First-principles data

With MACE-MPA-0 (machine-learned potential), we obtain for MgTiGa2 in P4/mmm a unit cell volume (4 atoms) of 65.72 Å³.
Calculations on Lu2Si2O7 in P4_12_12 with DFT-HSE06 yield a volume of the unit cell of 517.0 Å³ and a number of formula units Z of 4.
With r2SCAN+D3(BJ)-ATM, we obtain for KScSe2 in R-3m a unit cell volume (hexagonal axes) of 308.1 Å³ and a number of atoms in the cell of 12.
Calculations on ordered GaP0.5As0.25Sb0.25 in P-4m2 with PET-OMat-S (machine-learned potential) yield a unit-cell volume of 189.9 Å³ and a number of atoms in the cell of 8.